Computed values

rhombohedral HoKO2 (R-3m, no. 166), (10-14)-oriented surface; DD-RSH-CAM, as a correction to r²SCAN+rVV10 (remark: 4f levels left out); surface IP (DD-RSH-CAM): 6.00 eV; surface electron affinity χ calculated with DD-RSH-CAM: -1.34 eV